According to r2SCAN, tetragonal PtCoSr$_2$N (P4/mmm, tetragonal) has a sunlight absorbed by an opaque piece of 54 %, a daylight through a 10 nm film of 31 %, a width of hyperbolic range of 0.00 eV and a mean interband ε2 from 800 to 2500 nm of 18.
At the r2SCAN level, ErPdP (Pnma) shows a sunlight absorbed by an opaque piece of 56 %, a daylight through a 10 nm film of 24 %, a width of hyperbolic range of 0.00 eV and a mean interband ε2 from 800 to 2500 nm of 9.9.
According to r2SCAN+rVV10, tetragonal SnLa$_4$Sb$_2$Te (I$\bar{4}$m2, tetragonal) has a sunlight absorbed by an opaque piece of 62 %, a daylight through a 10 nm film of 41 %, a width of hyperbolic range of 0.00 eV and a mean interband ε2 from 800 to 2500 nm of 15.
According to r2SCAN+rVV10, rhombohedral ordered HgTe$_{0.5}$S$_{0.5}$ (R3m, rhombohedral) has a sunlight absorbed by an opaque piece of 68 %, a daylight through a 10 nm film of 42 %, a width of hyperbolic range of 0.00 eV and a mean interband ε2 from 800 to 2500 nm of 3.6.
At the r2SCAN level, rhombohedral Ag$_4$CaP$_2$ (R$\bar{3}$m, rhombohedral) shows a sunlight absorbed by an opaque piece of 57 %, a daylight through a 10 nm film of 23 %, a width of hyperbolic range of 0.00 eV and a mean interband ε2 from 800 to 2500 nm of 4.9.
According to r2SCAN, AuOP2Pr2 (#12) has a sunlight absorbed by an opaque piece of 63 %, a daylight through a 10 nm film of 39 %, a width of hyperbolic range of 0.00 eV and a mean interband ε2 from 800 to 2500 nm of 5.9.